Calculated properties

orthorhombic Ni$_{2}$TaTi$_{3}$ in Fmm2; r2SCAN+rVV10; unit-cell volume: 352.0 Å³; number of atoms in the cell: 24
cubic Sn$_{3}$GeC$_{4}$ in P$\bar{4}$3m; MACE-MPA-0 (machine-learned potential); unit cell volume: 119.1 Å³; number of formula units Z: 1
Ca2Ag(PO4)2 in P-1; DFT-r2SCAN; volume of the unit cell: 174.1 Å³; number of formula units Z: 1
fcc Ca in Fm$\bar{3}$m; DFT-r2SCAN; volume of the conventional unit cell (4 atoms): 172.5 Å³
Sc2Sb2S3Te3 in Pm; rev-vdW-DF2; volume of the conventional unit cell (10 atoms): 272.7 Å³
PtIn2 in Fm-3m; DFT-PBE; cell volume: 269.6 Å³; number of formula units Z: 4
tetragonal PbMg$_{2}$SiAs$_{4}$ in I$\bar{4}$; PET-OMat-S (machine-learned potential); cell volume V: 432.5 Å³; number of formula units Z: 2
monoclinic In$_{4}$S$_{3}$Se$_{3}$ in Pm; r2SCAN+D3(BJ); cell volume: 509.9 Å³; number of formula units Z: 2; volume per atom: 25.50 Å³
triclinic ScYN$_{2}$ in P$\bar{1}$; PET-MAD-S 1.6+D3(BJ) (machine-learned potential); cell volume V (Z = 4): 206.6 Å³; volume per atom: 12.92 Å³
h-TiBaO$_{3}$; DFT-r2SCAN; unit cell volume (30 atoms): 396.3 Å³
AgCuIn in F-43m; DFT-PBEsol; unit cell volume (Z = 4): 223.3 Å³
monoclinic C$_{2}$H$_{6}$Mg in P2$_{1}$/c; vdW-DF3-opt2; unit cell volume: 302.3 Å³; number of atoms in the cell: 36
rhombohedral SnPbTe$_{2}$ in R$\bar{3}$m; DFT-PBEsol; volume of the unit cell (hexagonal axes, 12 atoms): 387.5 Å³
hexagonal Ti$_{3}$GeC$_{2}$ in P6$_{3}$/mmc; DFT-PBE; cell volume: 148.6 Å³; number of formula units Z: 2
orthorhombic ordered Na$_{0.5}$Li$_{0.5}$Cl in Amm2; DFT-HSE06; volume of the conventional unit cell: 192.0 Å³; number of atoms in the cell: 8; volume per atom: 24.00 Å³
KCo2P2 in I4/mmm; SevenNet-l3i5 (machine-learned potential); unit-cell volume (Z = 2): 180.4 Å³; volume per atom: 18.04 Å³
cubic InAu$_{2}$Hf in Fm$\bar{3}$m; AM05; cell volume V: 297.9 Å³; number of atoms in the cell: 16; volume per atom: 18.62 Å³
monoclinic PbGe$_{2}$Si$_{5}$ in Cm; DFT-PBEsol; unit cell volume: 362.5 Å³; number of atoms in the cell: 16
B$_{2}$O$_{3}$-II; HSEsol; unit cell volume: 146.2 Å³; number of atoms in the cell: 20
tetragonal SnHfSr$_{2}$O$_{6}$ in P4/mmm; DFT (LDA); unit cell volume: 132.5 Å³; number of formula units Z: 1
trigonal ZnCo$_{3}$Mn$_{5}$V$_{3}$ in P3m1; DFT-PBEsol; volume of the unit cell: 135.2 Å³; number of formula units Z: 1; volume per atom: 11.27 Å³
hexagonal BeKP in P6$_{3}$/mmc; PET-OMAD-S (machine-learned potential); volume of the unit cell (Z = 2): 121.7 Å³
rhombohedral RuNb$_{2}$Zr$_{2}$ in R3m; DFT-r2SCAN; cell volume V (hexagonal axes, 15 atoms): 276.2 Å³
monoclinic GaS in C2/m; BEEF-vdW; cell volume V (Z = 4): 189.8 Å³